Simulation summary

Crystal, Symmetry, Functional, Result
potassium gallium hydride, Pnma, DFT-r2SCAN, unit-cell volume (Z = 4) 355.4 Å³; volume per atom 14.81 Å³
Au3GeY, P4mm, DFT-r2SCAN, unit cell volume (5 atoms) 101.1 Å³
Fe3Mn, P63/mmc, MEAM (force field), unit cell volume (Z = 2) 95.11 Å³; volume per atom 11.89 Å³
BaInPt4, F-43m, DFT-PBEsol, unit cell volume 460.9 Å³; number of formula units Z 4; volume per atom 19.20 Å³
C2NZr3, Immm, DFT-PBE, conventional cell volume 153.2 Å³; number of formula units Z 2
Au2KNaTe2, Amm2, r²SCAN+D3(BJ), volume of the conventional unit cell 374.1 Å³; number of formula units Z 2
Co2NiPt, P4/mmm, DFT-r2SCAN, volume of the unit cell 48.40 Å³; number of formula units Z 1
AlC3Y3, Pmma, r²SCAN+rVV10, conventional cell volume 249.6 Å³; number of formula units Z 2; volume per atom 17.83 Å³
Cu2Ni, I4/mmm, MACE-MPA-0 (machine-learned potential), unit cell volume 69.64 Å³; number of atoms in the cell 6
AgInSn2, C2/m, AM05, volume of the conventional unit cell 193.4 Å³; number of formula units Z 2
GaOSc3, Pm-3m, WC, volume of the conventional unit cell (5 atoms) 79.73 Å³
Ge2Mg2SeTe3, P4/mmm, PET-OMat-S (machine-learned potential), volume of the unit cell (8 atoms) 205.6 Å³